Computed values

| Compound | Space group | Theory | Result |
|---|---|---|---|
| intermetallic CaNbSn | I4/mmm | PET-MAD-S 1.6 (machine-learned potential) | cell volume V 300.5 Å³; number of formula units Z 4 |
| Pb3O2(SO4) | P21/m | r2SCAN+rVV10 | unit cell volume 320.6 Å³; number of formula units Z 2; volume per atom 16.03 Å³ |
| potassium platinum telluride K2PtTe | Cmcm | r2SCAN+rVV10 | cell volume V 474.7 Å³; number of formula units Z 4 |
| CuZnGaSi3S3 | C2/m | r2SCAN+rVV10 | cell volume V (72 atoms) 1390 Å³ |
| B1 TlCl | - | PBE | unit cell volume 277.8 Å³; number of formula units Z 4 |
| aluminum indium selenide AlInSe2 | I4/mcm | LDA | unit cell volume (16 atoms) 362.2 Å³ |
| intermetallic Zn4IrCu | I4/mmm | PBEsol | cell volume (Z = 2) 193.3 Å³; volume per atom 16.11 Å³ |
| ZnAl4As4S | R3m | HSE06 | unit-cell volume (hexagonal axes) 672.3 Å³; number of formula units Z 3 |
| Cr2SbO6 | P4_2/mnm | PBE | unit cell volume 190.6 Å³; number of formula units Z 2 |
| intermetallic AuMgCuZn | F-43m | LDA | cell volume 227.8 Å³; number of formula units Z 4 |
| Ge3Si2C | I-4m2 | r²SCAN | volume of the conventional unit cell (12 atoms) 216.1 Å³ |
| intermetallic ScCu2Ga | P4/mmm | HSE12 | unit cell volume 61.99 Å³; number of formula units Z 1; volume per atom 15.50 Å³ |
| InYAl2N4 | Pm | PBE | unit cell volume 107.6 Å³; number of formula units Z 1; volume per atom 13.46 Å³ |
| lithium titanium vanadium oxide Li4Ti5V3O16 | Cm | PBE+U | volume of the conventional unit cell 590.8 Å³; number of atoms in the cell 56 |
| In3Se2S | Cm | PET-MAD-S 1.6+D3(BJ) (machine-learned potential) | volume of the conventional unit cell 679.5 Å³; number of formula units Z 4 |
| cesium bismuth telluride Cs8Bi2Te | Immm | r2SCAN+rVV10 | cell volume V (Z = 2) 1130 Å³ |
| copper palladium chloride Cu3PdCl8 | C2/m | r2SCAN+rVV10 | unit cell volume (Z = 2) 527.0 Å³ |
| PdTe2Cl6 | P-1 | optB86b-vdW | volume of the conventional unit cell 257.8 Å³; number of formula units Z 1 |
| Ti3C2Si | P6_3/mmc | r²SCAN | unit-cell volume (Z = 2) 144.5 Å³ |
| Ca2TiGeN4 | I-4 | PET-OMAD-S (machine-learned potential) | volume of the conventional unit cell 218.7 Å³; number of formula units Z 2 |
| titanium molybdenum telluride Ti2MoTe6 | C2/m | vdW-DF-C09 | unit cell volume 461.0 Å³; number of atoms in the cell 18; volume per atom 25.61 Å³ |
| Mg2Al4ZrSiN8 | P1 | r²SCAN | unit cell volume 181.0 Å³; number of formula units Z 1; volume per atom 11.31 Å³ |
| Si2GeSn | R-3m | r2SCAN+SOC | volume of the unit cell (hexagonal axes) 582.3 Å³; number of formula units Z 6 |
| Y2W3O12 | C2/c | HSE06 | conventional cell volume 923.4 Å³; number of atoms in the cell 68 |
| HfTi3C2 | P-3m1 | r²SCAN | volume of the unit cell 169.2 Å³; number of atoms in the cell 12 |
| BaZrGe3O9 | P-6c2 | r²SCAN | unit cell volume 438.5 Å³; number of formula units Z 2; volume per atom 15.66 Å³ |
| Lu2C3N6 | R32 | PBEsol | unit-cell volume (hexagonal axes, 33 atoms) 496.8 Å³ |
| C14H20CuN4O12Zn | P-1 | r2SCAN+rVV10 | conventional cell volume (Z = 1) 463.8 Å³ |
| cesium mercury manganese chloride Cs2HgMnCl6 | Fm-3m | r2SCAN+U+rVV10 | unit-cell volume 1113 Å³; number of atoms in the cell 40 |
| B2O3-I | - | PBEsol | unit cell volume (Z = 3) 136.7 Å³; volume per atom 9.115 Å³ |
| lithium zinc chloride Li2ZnCl4 | I4/mmm | r²SCAN | cell volume V (14 atoms) 263.5 Å³ |
| intermetallic ZrZnCuIn | F-43m | HSE03 | conventional cell volume 277.2 Å³; number of atoms in the cell 16 |